Simulation summary

Formula; Symmetry; System; Theory; Result
C10H12CdN4O4; P-1; N vacancy, site 2i at 0.23 0.12 0.24, in equilibrium with the phases into which the crystal would decompose; r2SCAN+rVV10 with HSE06 band edges; "formation energy with Fermi level at valence band top (charge +1) 1.98 eV; formation energy with Fermi level at valence band top (charge 0) 2.37 eV; formation energy with Fermi level at valence band top (charge -1) 4.88 eV"
Ca5Pt2; C2/c; -; r2SCAN; "mean phonon frequency (Ca) 151 cm-1; mean phonon frequency (Pt) 67 cm-1"